Calculations on B2MgRh5Zr2 [P4/mbm, No. 127] with r2SCAN yield a Zr 4d projected DOS at the Fermi level (states/eV per Zr atom) of 0.61, a Rh 4d projected DOS at the Fermi level (states/eV per Rh atom) of 0.27 and a B 2p projected DOS at the Fermi level (states/eV per B atom) of 0.12.
Calculations on CaPd3Sn [Cmcm] with r2SCAN yield a Ca 3d projected DOS at the Fermi level (states/eV per Ca atom) of 0.25, a Pd 4d projected DOS at the Fermi level (states/eV per Pd atom) of 0.29, a Sn 5s projected DOS at the Fermi level (states/eV per Sn atom) of 0.083 and a Sn 5p projected DOS at the Fermi level (states/eV per Sn atom) of 0.60.
With r2SCAN, we obtain for Ga3Pt2Sc3 [P-62m, No. 189] a Sc 3d projected DOS at the Fermi level (states/eV per Sc atom) of 0.69, a Pt 5d projected DOS at the Fermi level (states/eV per Pt atom) of 0.15, a Ga 4s projected DOS at the Fermi level (states/eV per Ga atom) of 0.035 and a Ga 4p projected DOS at the Fermi level (states/eV per Ga atom) of 0.40.
With r2SCAN, we obtain for YZr2 [Cmcm, No. 63] an Y 4d projected DOS at the Fermi level (states/eV per Y atom) of 0.92 and a Zr 4d projected DOS at the Fermi level (states/eV per Zr atom) of 0.68.
With r²SCAN+rVV10, we obtain for Cl6Rb3Zn [Cmc2_1, No. 36] a Zn 3d projected DOS at the Fermi level (states/eV per Zn atom) of 0.00 and a Cl 3p projected DOS at the Fermi level (states/eV per Cl atom) of 0.090.
With r2SCAN, we obtain for RuYZr [P-62m, No. 189] an Y 4d projected DOS at the Fermi level (states/eV per Y atom) of 0.94, a Zr 4d projected DOS at the Fermi level (states/eV per Zr atom) of 1.38 and a Ru 4d projected DOS at the Fermi level (states/eV per Ru atom) of 0.50.
With r2SCAN, we obtain for AlPd12Y3 [P4/mmm, No. 123] an Y 4d projected DOS at the Fermi level (states/eV per Y atom) of 0.40, a Pd 4d projected DOS at the Fermi level (states/eV per Pd atom) of 0.45 and an Al 3p projected DOS at the Fermi level (states/eV per Al atom) of 0.18.
With r2SCAN, we obtain for AgMnPd3 [P2_1/m, No. 11] a Mn 3d projected DOS at the Fermi level (states/eV per Mn atom) of 0.13, a Pd 4d projected DOS at the Fermi level (states/eV per Pd atom) of 0.26 and an Ag 4d projected DOS at the Fermi level (states/eV per Ag atom) of 0.052.
Calculations on Nb2Ru5Si [Pbam, No. 55] with r2SCAN yield a Nb 4d projected DOS at the Fermi level (states/eV per Nb atom) of 0.26, a Ru 4d projected DOS at the Fermi level (states/eV per Ru atom) of 0.63 and a Si 3p projected DOS at the Fermi level (states/eV per Si atom) of 0.14.
Calculations on Cu10LaZr [Pmmm, No. 47] with r2SCAN yield a La 5d projected DOS at the Fermi level (states/eV per La atom) of 1.23, a La 4f projected DOS at the Fermi level (states/eV per La atom) of 0.11, a Zr 4d projected DOS at the Fermi level (states/eV per Zr atom) of 2.27 and a Cu 3d projected DOS at the Fermi level (states/eV per Cu atom) of 0.18.
With r2SCAN, we obtain for In3Lu5O [I4/mcm, No. 140] a Lu 5d projected DOS at the Fermi level (states/eV per Lu atom) of 0.32, a Lu 4f projected DOS at the Fermi level (states/eV per Lu atom) of 0.001, an In 5s projected DOS at the Fermi level (states/eV per In atom) of 0.005, an In 5p projected DOS at the Fermi level (states/eV per In atom) of 0.12 and an O 2p projected DOS at the Fermi level (states/eV per O atom) of 0.023.
With r2SCAN, we obtain for In2Sc5 [R-3m, No. 166] a Sc 3d projected DOS at the Fermi level (states/eV per Sc atom) of 0.91, an In 5s projected DOS at the Fermi level (states/eV per In atom) of 0.013 and an In 5p projected DOS at the Fermi level (states/eV per In atom) of 0.33.
Calculations on Ba2PtRh [R3m, No. 160] with r²SCAN+rVV10 yield a Ba 5d projected DOS at the Fermi level (states/eV per Ba atom) of 0.27, a Rh 4d projected DOS at the Fermi level (states/eV per Rh atom) of 0.16 and a Pt 5d projected DOS at the Fermi level (states/eV per Pt atom) of 0.078.
With r2SCAN, we obtain for IrPt2Ge4 [C2/m] an Ir 5d projected DOS at the Fermi level (states/eV per Ir atom) of 0.31, a Pt 5d projected DOS at the Fermi level (states/eV per Pt atom) of 0.14, a Ge 4s projected DOS at the Fermi level (states/eV per Ge atom) of 0.033 and a Ge 4p projected DOS at the Fermi level (states/eV per Ge atom) of 0.19.
Calculations on Ba2In5Mg3 [Ibam, No. 72] with r2SCAN yield a Ba 5d projected DOS at the Fermi level (states/eV per Ba atom) of 0.43, an In 5s projected DOS at the Fermi level (states/eV per In atom) of 0.051 and an In 5p projected DOS at the Fermi level (states/eV per In atom) of 0.45.
Calculations on AuLa2OP2 [C2/m, No. 12] with r2SCAN yield a La 5d projected DOS at the Fermi level (states/eV per La atom) of 0.042, a La 4f projected DOS at the Fermi level (states/eV per La atom) of 0.008, an Au 5d projected DOS at the Fermi level (states/eV per Au atom) of 0.012, a P 3p projected DOS at the Fermi level (states/eV per P atom) of 0.022 and an O 2p projected DOS at the Fermi level (states/eV per O atom) of 0.002.
With r2SCAN, we obtain for Ga2IrLaNi [P4/nmm, No. 129] a La 5d projected DOS at the Fermi level (states/eV per La atom) of 0.65, a La 4f projected DOS at the Fermi level (states/eV per La atom) of 0.069, a Ni 3d projected DOS at the Fermi level (states/eV per Ni atom) of 0.48, an Ir 5d projected DOS at the Fermi level (states/eV per Ir atom) of 0.22, a Ga 4s projected DOS at the Fermi level (states/eV per Ga atom) of 0.038 and a Ga 4p projected DOS at the Fermi level (states/eV per Ga atom) of 0.39.
Calculations on BaNi12P6 [R-3m] with r2SCAN yield a Ba 5d projected DOS at the Fermi level (states/eV per Ba atom) of 0.54, a Ni 3d projected DOS at the Fermi level (states/eV per Ni atom) of 0.68 and a P 3p projected DOS at the Fermi level (states/eV per P atom) of 0.43.
Calculations on Ir3V [Pmmn, No. 59] with r2SCAN yield a V 3d projected DOS at the Fermi level (states/eV per V atom) of 0.58 and an Ir 5d projected DOS at the Fermi level (states/eV per Ir atom) of 0.51.
With r2SCAN, we obtain for Mg2Pd2Sn [P4/mbm] a Pd 4d projected DOS at the Fermi level (states/eV per Pd atom) of 0.15, a Sn 5s projected DOS at the Fermi level (states/eV per Sn atom) of 0.067 and a Sn 5p projected DOS at the Fermi level (states/eV per Sn atom) of 0.59.
Calculations on IrRuSi2Yb [I-4m2, No. 119] with r2SCAN yield an Yb 5d projected DOS at the Fermi level (states/eV per Yb atom) of 0.34, an Yb 4f projected DOS at the Fermi level (states/eV per Yb atom) of 2.51, a Ru 4d projected DOS at the Fermi level (states/eV per Ru atom) of 0.46, an Ir 5d projected DOS at the Fermi level (states/eV per Ir atom) of 0.24 and a Si 3p projected DOS at the Fermi level (states/eV per Si atom) of 0.16.
Calculations on As2Ba2Bi [Cmmm, No. 65] with r²SCAN+rVV10 yield a Ba 5d projected DOS at the Fermi level (states/eV per Ba atom) of 0.18, a Bi 6s projected DOS at the Fermi level (states/eV per Bi atom) of 0.012, a Bi 6p projected DOS at the Fermi level (states/eV per Bi atom) of 0.53, an As 4s projected DOS at the Fermi level (states/eV per As atom) of 0.060 and an As 4p projected DOS at the Fermi level (states/eV per As atom) of 0.33.
Calculations on Ru3Y2Zn [R-3m, No. 166] with r2SCAN yield an Y 4d projected DOS at the Fermi level (states/eV per Y atom) of 0.44, a Ru 4d projected DOS at the Fermi level (states/eV per Ru atom) of 0.67 and a Zn 3d projected DOS at the Fermi level (states/eV per Zn atom) of 0.019.
Calculations on Ba2AuGa [P21/m] with r2SCAN yield a Ba 5d projected DOS at the Fermi level (states/eV per Ba atom) of 0.54, an Au 5d projected DOS at the Fermi level (states/eV per Au atom) of 0.046, a Ga 4s projected DOS at the Fermi level (states/eV per Ga atom) of 0.021 and a Ga 4p projected DOS at the Fermi level (states/eV per Ga atom) of 0.49.